Calculated properties

Task: estimate the r²SCAN+rVV10 result for tetragonal tantalum tetratelluride (TaTe4) (#124).
Answer: E_form -0.28 eV atom⁻¹

Task: estimate the r2SCAN result for orthorhombic TlNbB2O6 (#33).
Answer: E_form -2.48 eV atom⁻¹

Q: What does LDA give for tetragonal Ag5F4I (#87) (remark: doubtful: it includes the strain energy of another functional's geometry)?
A: The E_form is -0.83 eV atom⁻¹.

Task: estimate the vdW-DF-cx result for Al4NAs2Sb (I-4) (remark: doubtful: it includes the strain energy of another functional's geometry).
Answer: E_form -0.49 eV atom⁻¹

Q: What does r2SCAN give for KGaH4 (F-43m)?
A: The E_form is -0.22 eV atom⁻¹.

Task: estimate the r2SCAN result for Ho6Ni16Si7 (Fm-3m).
Answer: E_form -0.70 eV atom⁻¹

Task: estimate the r²SCAN+D4+SOC result for cubic Fr2NaAlF6 (#225).
Answer: E_form -3.39 eV atom⁻¹

Task: estimate the r2SCAN result for trigonal KHoCr2O8 (#164).
Answer: E_form -2.41 eV atom⁻¹